L10 NiPd (P4/mmm, #123)
functional: r2SCAN
conventional cell volume (Z = 1): 25.80 Å³

Cs2CdGe3Se8 (P212121)
functional: revPBE
remark: it relaxed far from the starting structure
conventional cell volume: 2224 Å³
number of atoms in the cell: 56

NiPtCu₆ (P4/mmm, #123)
functional: PET-OMat-S (machine-learned potential)
conventional cell volume (8 atoms): 97.56 Å³
volume per atom: 12.20 Å³

KAgCd₄As₂ (R3̄m, #166)
functional: PBE
conventional cell volume (hexagonal axes, 24 atoms): 655.0 Å³

Ag₃Cu₂F₉ (R3̄c, #167)
functional: r2SCAN
conventional cell volume (hexagonal axes, Z = 6): 1010 Å³

CoHPO3·H2O (Ama2)
functional: r2SCAN+U+rVV10
conventional cell volume (Z = 4): 347.0 Å³

Li₆TaNb₄VCo₆Al₆ (P1, #1)
functional: PET-OMat-S (machine-learned potential)
conventional cell volume (Z = 1): 321.8 Å³
volume per atom: 13.41 Å³

Rh₂Cd₅ (Pbam, #55)
functional: r2SCAN
conventional cell volume: 264.3 Å³
number of formula units Z: 2